Simulation summary

[DFT-r2SCAN] (10-14)-oriented rhombohedral Pt3B2 surface (space group R-3c, #167): vacuum work function = 5.1 eV
[BEEF-vdW] hexagonal HfV2N3 (space group P-6m2, #187): density of states N(E) averaged over approximately E_F ± 0.4 eV = 0.444 states/eV per atom
[r2SCAN with HSE06 band edges] tetragonal Y2Hf2O5Se2 (space group I4/mmm, #139), F substituting for O, site 8g at 0 0.5 0.1: transition level ε(+1/-1) measured from the VBM = 2.40 eV, transition level ε(+1/-1) measured down from the CBM = 0.70 eV
[DFT-r2SCAN] tetragonal LaCuGa2Al4 (space group P4/mmm, #123): imaginary part of the dielectric constant due to interband transitions at 3 eV = 28, imaginary part of the dielectric constant due to interband transitions at 5 eV = 7.8
[BEEF-vdW] rhombohedral BeHgZn2S4 (space group R3m, #160) (remark: without LO-TO splitting): maximum zone-center phonon frequency (no LO-TO splitting) = 582 1/cm
[DFT-r2SCAN] Zr2Fe3Ru (space group P63/mmc): stiffness coefficient c11 = 243 GPa, stiffness coefficient c12 = 115 GPa, stiffness coefficient c13 = 96.8 GPa, stiffness coefficient c33 = 286 GPa, stiffness coefficient c44 = 68.1 GPa
[r2SCAN+rVV10] Ba6SbS4 (space group Cmcm): d ln M/d ln V = 0.84, inverse volume compressibility = 35.9 GPa
[DFT-r2SCAN] (113)-oriented tetragonal FeCoNi2 surface (space group P42/mmc, #131): surface energy γ = 2.6 J m⁻²
[r2SCAN+rVV10] melt-quenched amorphous Al–Ge–O (23.9 at.% Al, 13.4 at.% Ge and 62.7 at.% O) (remark: a learned potential made the glass): dens. = 3.816 g/cm^3, modulus of elasticity = 130.962 GPa, mean coordination of the cations = 4.644, bond length (mean) = 1.812 Å, energy of formation ΔE_f = -2.614 eV per atom
[DFT-HSE06] LiScO2 (space group R-3m): theoretical minimum vertical band gap = 5.418 eV, harmonic average of the effective mass of holes over crystal directions = 1.106 m_0
[r2SCAN+U] MnGe2O6 (space group P42/mnm): average Bader volume per Mn atom = 6.6 Å^3, average Bader volume per Ge atom = 6.0 Å^3, average Bader volume per O atom = 10.9 Å^3
[DFT-r2SCAN] tetragonal Zr2PtAu3 (space group P4mm, #99): average partial charge on zirconium by Bader partitioning = 1.86 e, average partial charge on platinum by Bader partitioning = -1.10 e, average partial charge on gold by Bader partitioning = -0.87 e